Calculated properties

crystal	symmetry	functional	result
orthorhombic Y6GeS4	Cmcm, no. 63	r2SCAN	E_F-referenced center of mass of the occupied S 3p partial DOS -5.44 eV
orthorhombic Rb3Tl3As2	Cmcm, no. 63	r²SCAN+rVV10	E_F-referenced center of mass of the occupied As 4s partial DOS -9.98 eV; number of electrons in occupied 4p states per As atom 3.9; E_F-referenced center of mass of the occupied As 4p partial DOS -1.82 eV
In3GaBi	P21/m	r²SCAN+rVV10	E_F-referenced center of mass of the occupied Ga 4p partial DOS -3.93 eV; number of electrons in occupied 6s states per Bi atom 1.8; E_F-referenced center of mass of the occupied Bi 6s partial DOS -10.63 eV; number of electrons in occupied 6p states per Bi atom 3.1; E_F-referenced center of mass of the occupied Bi 6p partial DOS -2.79 eV
triclinic Tl3(SeH)4	P-1, no. 2	r²SCAN+rVV10	E_F-referenced center of mass of the occupied Se 4p partial DOS -2.83 eV
tetragonal AgPb2Cl6	P4_2/mnm, no. 136	r²SCAN+rVV10	E_F-referenced center of mass of the occupied Cl 3p partial DOS -2.35 eV